CoTi (Pm-3m) was studied in PBEsol (remark: doubtful), where its magnetic moment equals 0.74 μB per formula unit.